DFT results

Q: What does r²SCAN give for AuAlSe2 (Ibam)?
A: The net magnetization is 0.0 μB/atom.

Q: What does r²SCAN give for NaY(CO3)2 (sodium yttrium double carbonate) (P63/m, #176)?
A: The net magnetization is 0.0 μB/atom.

Task: estimate the r²SCAN result for Ag1 Cd1 La1 P2 (P3m1, #156).
Answer: net magnetization 0.0 μB/atom

Q: What does r²SCAN give for Ba2 Br2 F4 O2 U1 (C2/m, #12)?
A: The net magnetization is 0.0 μB/atom.

Q: What does r2SCAN+rVV10 give for Cd1 Cl4 I2 Tc1 (P-1, #2)?
A: The net magnetization is 0.0 μB/atom.

Task: estimate the r2SCAN+rVV10 result for SbPTe3 (R3m).
Answer: net magnetization 0.0 μB/atom

Q: What does r2SCAN+rVV10 give for Ag1 Cl6 V1 (C2/c, #15)?
A: The net magnetization is 0.0 μB/atom.

Q: What does HSE06+D3 give for Sb2 Se5 Sn1 (C2/m, #12)?
A: The net magnetization is 0.0 μB/atom.

Q: What does r²SCAN give for Ag1 Ca1 F4 (I4/mcm, #140)?
A: The net magnetization is 0.0 μB/atom.

Q: What does r²SCAN give for Hf2InB2 (P-6m2)?
A: The net magnetization is 0.0 μB/atom.

Task: estimate the r²SCAN result for Ca3 Cu2 Y5 Zn2 (Pm, #6).
Answer: net magnetization 0.0 μB/atom

Task: estimate the r2SCAN+rVV10 result for Ca3Cu2P2S (R-3m).
Answer: net magnetization 0.0 μB/atom

Task: estimate the r²SCAN result for Bi1 Ca1 F7 (P21/m, #11).
Answer: net magnetization 0.0 μB/atom

Q: What does r²SCAN give for B4 Co1 U1 (Pbam, #55)?
A: The net magnetization is 0.0 μB/atom.

Q: What does r²SCAN give for Li2PdF5 (P-1)?
A: The net magnetization is 0.0 μB/atom.

Task: estimate the r2SCAN+rVV10 result for Mo3 Te3 Tl1 (P63/m, #176).
Answer: net magnetization 0.0 μB/atom

Task: estimate the r²SCAN result for Hf1 Os1 P1 (Pnma, #62).
Answer: net magnetization 0.0 μB/atom

Task: estimate the GGA-PBEsol result for Ru1 Sc2 Si1 (Fm-3m, #225).
Answer: net magnetization 0.0 μB/atom

Q: What does r²SCAN give for La1 Li1 O2 (P4/nmm, #129)?
A: The net magnetization is 0.0 μB/atom.

Task: estimate the GGA-PBE result for Ba1 Cu2 O2 (I41/amd, #141).
Answer: net magnetization 0.0 μB/atom

Task: estimate the PBE+D3 result for C3 Cl9 N3 (R3, #146).
Answer: net magnetization 0.0 μB/atom

Q: What does r²SCAN give for Ir2 W1 (Pnma, #62)?
A: The net magnetization is 0.0 μB/atom.

Q: What does r²SCAN give for O1 Os1 P2 (P21/m, #11)?
A: The net magnetization is 0.0 μB/atom.

Q: What does r²SCAN give for MgTaO3(OH) (Pm)?
A: The net magnetization is 0.0 μB/atom.